- Ca4RuSi (space group P4/nmm, No. 129): DFT-PBEsol bulk modulus 29 GPa
- C8H6N2S6 (space group P2_1/c, No. 14), at 1 GPa: HSE12s computed smallest direct gap 1.278 eV
- MgIn6Bi2 (space group C2/c): r2SCAN+rVV10 states at the Fermi level per eV per atom of its element (In 5s) 0.11, states at the Fermi level per eV per atom of its element (In 5p) 0.31, states at the Fermi level per eV per atom of its element (Bi 6s) 0.043, states at the Fermi level per eV per atom of its element (Bi 6p) 0.44
- Cs2Rb2BaSrTh2O8 (space group P2, No. 3): DFT-r2SCAN energy of formation -2.8 eV/atom